First-principles data

r2SCAN+rVV10 and PBEsol+U gives BaFe<sub>2</sub>Se<sub>3</sub> (#6) an effective e<sub>33</sub> along the optimum direction of 0.33 C m⁻², a maximum longitudinal piezoelectric strain coefficient of 8.4 pC/N, a hydrostatic piezoelectric strain coefficient (magnitude) of 4.9 pC/N, a maximum thickness-mode electromechanical coupling coefficient k_t² of 0.9 %, a maximum e<sub>31</sub>,f of 0.18 C m⁻² and a largest energy harvesting figure of merit e<sub>31</sub>,f²/ε of 0.2 GPa.
r2SCAN+rVV10 and r2SCAN gives HfSnTe4 (Cmc2_1) an effective e<sub>33</sub> along the optimum direction of 0.27 C m⁻², a maximum longitudinal piezoelectric strain coefficient of 8.8 pC/N, a largest shear component of the piezoelectric strain tensor of 18.0 pC/N, a hydrostatic piezoelectric strain coefficient (magnitude) of 5.2 pC/N, a largest longitudinal open-circuit electric field per unit uniaxial stress of 74.9 mV m/N and a maximum thickness-mode electromechanical coupling coefficient k_t² of 1.8 %.
DFT-r2SCAN predicts that Hf7ZrO16 (P1) has an effective e<sub>33</sub> along the optimum direction of 1.38 C m⁻², a maximum longitudinal piezoelectric strain coefficient of 3.0 pC/N, a largest shear component of the piezoelectric strain tensor of 6.7 pC/N, a hydrostatic piezoelectric strain coefficient (magnitude) of 7.1 pC/N, a largest longitudinal open-circuit electric field per unit uniaxial stress of 15.9 mV m/N and a maximum thickness-mode electromechanical coupling coefficient k_t² of 2.6 %.
DFT-r2SCAN gives Zn<sub>3</sub>BeSe<sub>4</sub> (#215) an effective e<sub>33</sub> along the optimum direction of 0.05 C m⁻², a maximum longitudinal piezoelectric strain coefficient of 0.5 pC/N, a largest shear component of the piezoelectric strain tensor of 0.9 pC/N, a hydrostatic piezoelectric strain coefficient (magnitude) of 0.0 pC/N, a largest longitudinal open-circuit electric field per unit uniaxial stress of 6.7 mV m/N and a maximum thickness-mode electromechanical coupling coefficient k_t² of 0.0 %.
r2SCAN+rVV10 and r2SCAN predicts that LaInTe2 (Amm2) has an effective e<sub>33</sub> along the optimum direction of 0.76 C m⁻², a maximum longitudinal piezoelectric strain coefficient of 15.0 pC/N, a largest shear component of the piezoelectric strain tensor of 38.1 pC/N, a hydrostatic piezoelectric strain coefficient (magnitude) of 2.6 pC/N, a largest longitudinal open-circuit electric field per unit uniaxial stress of 43.4 mV m/N and a maximum thickness-mode electromechanical coupling coefficient k_t² of 2.2 %.
DFT-r2SCAN gives CdZnS2 (Pna21) an effective e<sub>33</sub> along the optimum direction of 0.35 C m⁻², a maximum longitudinal piezoelectric strain coefficient of 5.2 pC/N, a largest shear component of the piezoelectric strain tensor of 8.6 pC/N, a hydrostatic piezoelectric strain coefficient (magnitude) of 0.6 pC/N, a largest longitudinal open-circuit electric field per unit uniaxial stress of 61.5 mV m/N and a maximum thickness-mode electromechanical coupling coefficient k_t² of 1.2 %.
DFT-r2SCAN predicts that La<sub>2</sub>ZnTi<sub>2</sub>O<sub>8</sub> (#115) has an effective e<sub>33</sub> along the optimum direction of 0.20 C m⁻², a maximum longitudinal piezoelectric strain coefficient of 1.6 pC/N, a largest shear component of the piezoelectric strain tensor of 3.5 pC/N, a hydrostatic piezoelectric strain coefficient (magnitude) of 0.0 pC/N, a largest longitudinal open-circuit electric field per unit uniaxial stress of 7.8 mV m/N and a maximum thickness-mode electromechanical coupling coefficient k_t² of 0.1 %.
r2SCAN+rVV10 and r2SCAN predicts that Ag3VTe4 (P-43m) has an effective e<sub>33</sub> along the optimum direction of 0.20 C m⁻², a maximum longitudinal piezoelectric strain coefficient of 16.6 pC/N, a largest shear component of the piezoelectric strain tensor of 28.7 pC/N, a hydrostatic piezoelectric strain coefficient (magnitude) of 0.0 pC/N, a largest longitudinal open-circuit electric field per unit uniaxial stress of 190 mV m/N and a maximum thickness-mode electromechanical coupling coefficient k_t² of 1.7 %.